DFT results

r2SCAN+rVV10 gives C₁₇H₁₇N₃OS [P-1, No. 2] a hole mass along an axis tilted 17° from [1−10] of 4.8 m0, a hole effective mass at 22° from the a* axis of 18 m0 and a hole effective mass at 10 degrees from the direction perpendicular to the ab plane of 21 m0.
r2SCAN+rVV10 predicts that Cs₃Sr₂PaS₆ [C2/m, No. 12] has an effective hole mass along a direction 3° from the a axis of 2.4 m0, a hole mass along the b-axis of 2.8 m0 and a hole effective mass at 3 degrees from the direction perpendicular to the ab plane of 4.1 m0.